Calculated properties

Within r2SCAN and r2SCAN+rVV10, V$_{2}$O$_{5}$ (divanadium pentoxide) [Pnma, #62] is found to have a highest polar LO phonon frequency of 1104 cm-1.
Within r2SCAN meta-GGA, Y2MgS4 [Cmc21] is found to have a highest polar LO phonon frequency of 369 cm-1.
Within r2SCAN meta-GGA, Nd3InS6 (neodymium indium sulfide) [Pnnm] is found to have a highest polar LO phonon frequency of 388 cm-1.
Within r2SCAN meta-GGA, monoclinic rubidium tantalate is found to have a highest polar LO phonon frequency of 881 cm-1.
UK$_{2}$GeO$_{6}$ [P4$_{2}$/m, #84] was studied in r2SCAN meta-GGA, where its highest polar LO phonon frequency equals 870 cm-1.
Within r2SCAN meta-GGA, double perovskite Ca2ScTaO6 is found to have a highest polar LO phonon frequency of 746 cm-1.
VTiMnSe$_{2}$S$_{2}$ [Cm, #8] was studied in r2SCAN and PBEsol+U, where its highest polar LO phonon frequency equals 392 cm-1.
AgBO$_{2}$ (silver metaborate) [Cc, #9] was studied in r2SCAN meta-GGA, where its highest polar LO phonon frequency equals 1489 cm-1.
ZnO [R3m] was studied in r2SCAN meta-GGA, where its highest polar LO phonon frequency equals 563 cm-1. Experiment gives ZnO (wurtzite, P63mc) a zone-centre LO phonon of 579 cm⁻¹ (E1, Raman).
Within r2SCAN meta-GGA, Ca$_{3}$P$_{3}$N$_{7}$ [P2/c, #13] is found to have a highest polar LO phonon frequency of 1215 cm-1.
Cu$_{2}$SO$_{4}$ (dicopper sulfate) [C2/c, #15] was studied in r2SCAN meta-GGA, where its highest polar LO phonon frequency equals 1145 cm-1.
Within r2SCAN+U and PBEsol+U, triclinic bismuth nickel oxide is found to have a highest polar LO phonon frequency of 576 cm-1.
Within r2SCAN and r2SCAN+rVV10, I-copper tungsten selenide is found to have a highest polar LO phonon frequency of 308 cm-1.
Within r2SCAN meta-GGA, CuCaAs [P6$_{3}$/mmc, #194] is found to have a highest polar LO phonon frequency of 243 cm-1.
Within r2SCAN meta-GGA, CaTi$_{2}$O$_{10}$P$_{2}$ [Fdd2, #43] is found to have a highest polar LO phonon frequency of 1143 cm-1.
Within r2SCAN meta-GGA, HfYF$_{7}$ [P2$_{1}$, #4] is found to have a highest polar LO phonon frequency of 648 cm-1.